First-principles data

* BaCoF6 (R-3m, rhombohedral): PBEsol (remark: other calculations of this phase find no net moment) total spin moment 1.00 μB/formula unit
* Ba3H2Si2O6 (P3, trigonal): r2SCAN+rVV10 total spin moment 0.00 μB/formula unit
* LaIr2B2 (Fddd): r2SCAN total spin moment 0.00 μB/formula unit
* OsReBr6 (P-31m, trigonal): r2SCAN total spin moment 0.00 μB/formula unit
* Cs2SF6 (Fm-3m, cubic): r2SCAN total spin moment 0.00 μB/formula unit
* RbKNaSb (P-3m1): HSEsol total spin moment 0.00 μB/formula unit
* Nb2SiC (P6_3/mmc, hexagonal): r2SCAN total spin moment 0.00 μB/formula unit
* CuGaCl4 (P-42c): r2SCAN+rVV10 total spin moment 0.00 μB/formula unit
* VNi (Pm-3m): PBEsol (remark: another spin order may be lower) total spin moment 1.15 μB/formula unit
* (NH4)2Se4 (C2, monoclinic): r2SCAN+rVV10 total spin moment 0.00 μB/formula unit
* RhPt6In (C2/m): r2SCAN total spin moment 1.88 μB/formula unit
* Hf4Mn5Fe3 (Amm2, orthorhombic): r2SCAN (remark: the magnetic order is undecided) total spin moment 11.31 μB/formula unit